[DFT-r2SCAN] HoHS (space group P-6m2): unit cell volume (3 atoms) = 44.31 Å³, volume per atom = 14.77 Å³
[DFT-r2SCAN] In₄PSb₃ (space group P-4m2): unit cell volume = 261.3 Å³, number of atoms in the cell = 8